[BEEF-vdW against the same mixture] SrZnF4 (I41/a), compare: mixture: energy in BEEF-vdW above the mixture of its competing phases = -16 meV per atom
[BEEF-vdW against the same mixture] Dy₂RhAg (Fm-3m, no. 225), compare: mixture: energy in BEEF-vdW above the mixture of its competing phases = 29 meV per atom